DFT results

At the r2SCAN level, YScNi2B2C2 in P4mm shows a plasma frequency of 3.28 eV, a rms Fermi velocity of 5.11 ×10⁵ m/s, a resistivity times mean free path of 24.7 ×10⁻¹⁶ Ω m², a lowest plasma frequency of 3.16 eV, a highest plasma frequency of 3.50 eV and a resistivity times mean free path along best axis of 21.3 ×10⁻¹⁶ Ω m².
At the r2SCAN level, Ba3Cu2Au4 in C2/m shows a plasma frequency of 3.88 eV, a rms Fermi velocity of 7.10 ×10⁵ m/s, a resistivity times mean free path of 24.0 ×10⁻¹⁶ Ω m², a lowest plasma frequency of 3.02 eV, a highest plasma frequency of 4.27 eV and a resistivity times mean free path along best axis of 20.3 ×10⁻¹⁶ Ω m².
According to r2SCAN, hcp Hf has a plasma frequency of 4.20 eV, a rms Fermi velocity of 4.99 ×10⁵ m/s, a resistivity times mean free path of 14.5 ×10⁻¹⁶ Ω m², a lowest plasma frequency of 4.16 eV, a highest plasma frequency of 4.22 eV and a resistivity times mean free path along best axis of 13.8 ×10⁻¹⁶ Ω m².
According to r2SCAN, Y₂IrCu₃Ga₄ in P-4m2, No. 115 has a plasma frequency of 4.44 eV, a rms Fermi velocity of 5.17 ×10⁵ m/s, a resistivity times mean free path of 13.6 ×10⁻¹⁶ Ω m², a lowest plasma frequency of 2.75 eV, a highest plasma frequency of 5.08 eV and a resistivity times mean free path along best axis of 10.5 ×10⁻¹⁶ Ω m².
According to r2SCAN, Ca2AlSi2 in Immm has a plasma frequency of 3.87 eV, a rms Fermi velocity of 5.84 ×10⁵ m/s, a resistivity times mean free path of 19.8 ×10⁻¹⁶ Ω m², a lowest plasma frequency of 2.00 eV, a highest plasma frequency of 4.81 eV and a resistivity times mean free path along best axis of 13.0 ×10⁻¹⁶ Ω m².
At the r2SCAN level, Sr₂Pt₄ZnAs₃ in P-4m2, No. 115 shows a plasma frequency of 4.09 eV, a rms Fermi velocity of 5.52 ×10⁵ m/s, a resistivity times mean free path of 17.1 ×10⁻¹⁶ Ω m², a lowest plasma frequency of 3.32 eV, a highest plasma frequency of 4.43 eV and a resistivity times mean free path along best axis of 14.1 ×10⁻¹⁶ Ω m².
At the r2SCAN level, Ba₃RhAu₂ in Pnma, No. 62 shows a plasma frequency of 1.51 eV, a rms Fermi velocity of 2.26 ×10⁵ m/s, a resistivity times mean free path of 52.3 ×10⁻¹⁶ Ω m², a lowest plasma frequency of 1.48 eV, a highest plasma frequency of 1.56 eV and a resistivity times mean free path along best axis of 51.5 ×10⁻¹⁶ Ω m².
At the r2SCAN level, W₃MnB₄ in Pmm2, No. 25 shows a plasma frequency of 4.86 eV, a rms Fermi velocity of 5.54 ×10⁵ m/s, a resistivity times mean free path of 12.4 ×10⁻¹⁶ Ω m², a lowest plasma frequency of 4.28 eV, a highest plasma frequency of 5.63 eV and a resistivity times mean free path along best axis of 8.72 ×10⁻¹⁶ Ω m².
At the r2SCAN level, Sc₆SbSe₂S₃ in C2/m, No. 12 shows a plasma frequency of 3.25 eV, a rms Fermi velocity of 4.38 ×10⁵ m/s, a resistivity times mean free path of 22.0 ×10⁻¹⁶ Ω m², a lowest plasma frequency of 2.49 eV, a highest plasma frequency of 3.68 eV and a resistivity times mean free path along best axis of 18.1 ×10⁻¹⁶ Ω m².
At the r2SCAN+rVV10 level, AgCoTe2 in R-3m shows a plasma frequency of 2.31 eV, a rms Fermi velocity of 3.52 ×10⁵ m/s, a resistivity times mean free path of 35.0 ×10⁻¹⁶ Ω m², a lowest plasma frequency of 1.93 eV, a highest plasma frequency of 2.48 eV and a resistivity times mean free path along best axis of 30.8 ×10⁻¹⁶ Ω m².
According to r2SCAN, AcRu₂B₂ in Fddd, No. 70 has a plasma frequency of 2.61 eV, a rms Fermi velocity of 3.09 ×10⁵ m/s, a resistivity times mean free path of 25.4 ×10⁻¹⁶ Ω m², a lowest plasma frequency of 2.13 eV, a highest plasma frequency of 2.94 eV and a resistivity times mean free path along best axis of 20.4 ×10⁻¹⁶ Ω m².
At the r2SCAN level, TbFe₆Ga₆ in Immm, No. 71 shows a plasma frequency of 3.09 eV, a rms Fermi velocity of 3.67 ×10⁵ m/s, a resistivity times mean free path of 22.4 ×10⁻¹⁶ Ω m², a lowest plasma frequency of 2.55 eV, a highest plasma frequency of 3.89 eV and a resistivity times mean free path along best axis of 17.0 ×10⁻¹⁶ Ω m².
At the r2SCAN level, Ca₃Zn₃Al in Cmcm, No. 63 shows a plasma frequency of 3.44 eV, a rms Fermi velocity of 4.48 ×10⁵ m/s, a resistivity times mean free path of 20.3 ×10⁻¹⁶ Ω m², a lowest plasma frequency of 2.28 eV, a highest plasma frequency of 4.33 eV and a resistivity times mean free path along best axis of 12.8 ×10⁻¹⁶ Ω m².
According to r2SCAN+rVV10, Ba₂UCd₂As₄ in C2/m, No. 12 has a plasma frequency of 1.12 eV, a rms Fermi velocity of 2.58 ×10⁵ m/s, a resistivity times mean free path of 109 ×10⁻¹⁶ Ω m², a lowest plasma frequency of 0.16 eV, a highest plasma frequency of 1.90 eV and a resistivity times mean free path along best axis of 38.6 ×10⁻¹⁶ Ω m².
According to r2SCAN, Li₂Pd₃P in R-3m, No. 166 has a plasma frequency of 4.46 eV, a rms Fermi velocity of 6.12 ×10⁵ m/s, a resistivity times mean free path of 15.8 ×10⁻¹⁶ Ω m², a lowest plasma frequency of 4.33 eV, a highest plasma frequency of 4.69 eV and a resistivity times mean free path along best axis of 13.4 ×10⁻¹⁶ Ω m².
At the r2SCAN level, Ti₂Nb₃Cu₂ in C2/m, No. 12 shows a plasma frequency of 3.69 eV, a rms Fermi velocity of 3.02 ×10⁵ m/s, a resistivity times mean free path of 12.0 ×10⁻¹⁶ Ω m², a lowest plasma frequency of 3.27 eV, a highest plasma frequency of 4.11 eV and a resistivity times mean free path along best axis of 9.88 ×10⁻¹⁶ Ω m².